We ran Stillinger-Weber (force field) on Hg4 S1 Se2 Te1 (space group Cm) and found that its unit cell volume is 457.7 Å³, its number of atoms in the cell is 16 and its volume per atom is 28.61 Å³.
We ran r2SCAN on GdUIr4 (space group F-43m) and found that its unit cell volume (Z = 4) is 430.3 Å³.
We ran r2SCAN+rVV10 on Sr8Ga2O (space group C2/m) and found that its conventional cell volume (Z = 2) is 857.6 Å³ and its volume per atom is 38.98 Å³.
We ran rVV10 on Mo2 Nb1 S8 W1 (space group P-6m2) and found that its volume of the unit cell is 226.8 Å³, its number of atoms in the cell is 12 and its volume per atom is 18.90 Å³.
We ran r2SCAN on C3 In2 N6 (space group R-3c) and found that its unit-cell volume (hexagonal axes, 66 atoms) is 930.3 Å³.
We ran TM on In1 Ir1 Mg1 Zr1 (space group F-43m) and found that its conventional cell volume is 283.4 Å³ and its number of atoms in the cell is 16.
We ran r2SCAN+rVV10 on H4 K2 Pt1 (space group P42/mnm) and found that its volume of the conventional unit cell (Z = 2) is 245.3 Å³.
When Al2 Ba1 Ni2 (space group C2/m) is calculated with MACE-MPA-0 (machine-learned potential), the unit-cell volume is 214.2 Å³, the number of formula units Z is 2 and the volume per atom is 21.42 Å³.